Simulation summary

Calculations on calcite-type InBO3 with AM05 yield a conventional cell volume (hexagonal axes) of 320.6 Å³ and a number of formula units Z of 6.

Calculations on Nb2MnFe [Fm-3m] with r²SCAN yield a conventional cell volume (Z = 4) of 229.8 Å³.

With HSE, we obtain for CuHg2AlS4 [I-4] a conventional cell volume of 351.6 Å³, a number of formula units Z of 2 and a volume per atom of 21.98 Å³.

With r2SCAN+D4, we obtain for Mg2Bi2S4BrCl [Cm] a conventional cell volume of 462.6 Å³, a number of formula units Z of 2 and a volume per atom of 23.13 Å³.

Calculations on GeSi7C2 [R3m] with GGA-PBEsol yield a conventional cell volume (hexagonal axes) of 485.9 Å³ and a number of formula units Z of 3.

Calculations on BiInS2Te [Imm2] with r2SCAN+D4 yield a conventional cell volume (Z = 4) of 675.2 Å³.

Calculations on CaPtGa [P6_3/mmc] with r²SCAN yield a conventional cell volume of 126.3 Å³, a number of atoms in the cell of 6 and a volume per atom of 21.05 Å³.

Calculations on InGaPSb [P3m1] with MACE-MPA-0 (machine-learned potential) yield a conventional cell volume of 112.6 Å³, a number of formula units Z of 1 and a volume per atom of 28.16 Å³.

Calculations on MgZn2SSe2 [I-4m2] with mBEEF yield a conventional cell volume (12 atoms) of 277.2 Å³.

Calculations on HfTe4Cl6 [P-1] with rev-vdW-DF2 yield a conventional cell volume of 335.4 Å³ and a number of formula units Z of 1.

With PET-OMAD-S (machine-learned potential), we obtain for RbAgHgS2 [I-4m2] a conventional cell volume (Z = 2) of 242.0 Å³.

With r²SCAN, we obtain for YTa2Al4 [I4/mmm] a conventional cell volume (14 atoms) of 256.8 Å³ and a volume per atom of 18.34 Å³.

Calculations on Hg4TeSe3 [P-43m] with Stillinger-Weber (force field) yield a conventional cell volume of 235.8 Å³, a number of formula units Z of 1 and a volume per atom of 29.48 Å³.

Calculations on Cs3RhCl6 [R-3] with GGA-PBEsol yield a conventional cell volume (hexagonal axes, Z = 3) of 981.7 Å³.

With r²SCAN, we obtain for MgHg3SeTe3 [R3m] a conventional cell volume (hexagonal axes) of 800.2 Å³ and a number of atoms in the cell of 24.

With r²SCAN, we obtain for Ba2SrPd2 [R-3m] a conventional cell volume (hexagonal axes, 15 atoms) of 594.6 Å³.